Simulation summary

Crystal  Space group  System  Functional  Result
Mg$_3$Nb$_2$O$_8$  C2/m  uniaxial [100] strain of -2%  MACE-MPA-0+D3(BJ) (machine-learned potential)  strain energy per atom 2.138 meV atom⁻¹; applied uniaxial stress (σ > 0 for tension) -2.778 GPa
CsCuF$_6$  R-3  (10-10) in-plane biaxial strain of +1.5%  r2SCAN  strain energy per atom 0.664 meV atom⁻¹; mean in-plane stress (negative in compression) 0.444 GPa
CdHgSTe  Pmm2  -0.8% biaxial strain in the (001) plane  r2SCAN  strain energy per atom 0.497 meV atom⁻¹; mean in-plane stress (negative in compression) -0.330 GPa
Zr$_5$Al$_3$  I4/mcm  uniaxial [001] strain of -1.5%  MACE-MPA-0 (machine-learned potential)  strain energy per atom 1.913 meV atom⁻¹; applied uniaxial stress (σ > 0 for tension) -1.974 GPa